Computed values

Zn2V3O8 (P63mc); r2SCAN+U; cell volume: 274.0 Å³; number of formula units Z: 2
Zr2InN (P63/mmc); PET-MAD-S 1.6 (machine-learned potential); volume of the unit cell (8 atoms): 140.5 Å³
wurtzite zinc oxide; SCAN+rVV10; unit cell volume (4 atoms): 46.92 Å³
ZnCd₃STe₃ (P3m1); r2SCAN meta-GGA; conventional cell volume: 249.6 Å³; number of formula units Z: 1
Zr2TaTe6 (C2/m); HSE06+D3(BJ); cell volume (Z = 2): 491.1 Å³
Tl₄C₂TeSe (R3m); DFT (PBEsol); unit cell volume (hexagonal axes): 1217 Å³; number of formula units Z: 6
AgSeS (P2/m); r2SCAN meta-GGA; unit-cell volume (6 atoms): 131.6 Å³
TiPd4 (I4/m); HSE06 hybrid DFT; cell volume V: 148.8 Å³; number of atoms in the cell: 10; volume per atom: 14.88 Å³
CaZnAsH (R-3m); N12; unit-cell volume (hexagonal axes, Z = 6): 413.3 Å³
NaPtF5 (C2/c); r2SCAN meta-GGA; unit-cell volume (Z = 4): 402.9 Å³
In₃GaP₄ (P-43m); DFT (PBEsol); conventional cell volume: 191.8 Å³; number of atoms in the cell: 8; volume per atom: 23.98 Å³
In₂H₂IBr₃ (P3m1); r2SCAN+D3(BJ); volume of the conventional unit cell (Z = 1): 176.5 Å³
ScCr₃W₂ (Cm); r2SCAN meta-GGA; unit cell volume: 171.3 Å³; number of atoms in the cell: 12
Tl₂PbI₄ (C2/m); PET-OMat-S (machine-learned potential); unit cell volume (Z = 2): 641.4 Å³
Sc2Ru3Co (R-3m); DFT-LDA; unit cell volume (hexagonal axes, Z = 3): 264.9 Å³; volume per atom: 14.72 Å³
β-KBiSe₂; r2SCAN+rVV10; volume of the unit cell (hexagonal axes): 359.8 Å³; number of atoms in the cell: 12
BaScSnF (P4/nmm); vdW-DF3-opt2; unit cell volume: 216.3 Å³; number of formula units Z: 2; volume per atom: 27.03 Å³
MgRh₆Ir (Fm-3m); DFT (PBEsol); unit cell volume: 438.4 Å³; number of formula units Z: 4
NbRu₆Al₅ (Immm); r2SCAN meta-GGA; volume of the unit cell: 328.8 Å³; number of atoms in the cell: 24
LaAgAlSi₂ (I4mm); rVV10; volume of the unit cell (Z = 2): 206.5 Å³
CsNaH2 (R3m); PBEsol+D4; conventional cell volume (hexagonal axes, 12 atoms): 246.9 Å³
Pb₃₁SnSe₃₂ (Pm-3m); r2SCAN+rVV10; cell volume: 1854 Å³; number of atoms in the cell: 64; volume per atom: 28.97 Å³
Heusler MgNi₂In; r2SCAN meta-GGA; unit cell volume: 229.0 Å³; number of formula units Z: 4
AlScO3 (Pm-3m); PET-OMat-S (machine-learned potential); unit cell volume: 48.45 Å³; number of atoms in the cell: 5; volume per atom: 9.689 Å³
CeY₂NpO₈ (Pmmm); r2SCAN meta-GGA; conventional cell volume (12 atoms): 152.2 Å³; volume per atom: 12.68 Å³
Pb₂CdSnS₄ (R3m); r2SCAN meta-GGA; cell volume (hexagonal axes): 587.3 Å³; number of atoms in the cell: 24
BaSrCa₂Si₂ (P2₁/m); r2SCAN meta-GGA; unit-cell volume: 380.5 Å³; number of atoms in the cell: 12; volume per atom: 31.71 Å³
inverse spinel magnesium ferrite (Imma); r2SCAN meta-GGA; cell volume (Z = 4): 290.6 Å³
LiZrPtGa (F-43m); LAK; cell volume V: 257.8 Å³; number of formula units Z: 4
Cs₂PbGeI₆ (P4/mmm); PET-OMat-S (machine-learned potential); unit cell volume: 480.9 Å³; number of formula units Z: 1
vacancy-ordered double perovskite cesium hexachlorostannate (Fm-3m); SCAN; cell volume V (Z = 4): 1116 Å³
Li₂ZnSi (P6₃/mmc); r2SCAN meta-GGA; volume of the conventional unit cell: 124.9 Å³; number of atoms in the cell: 8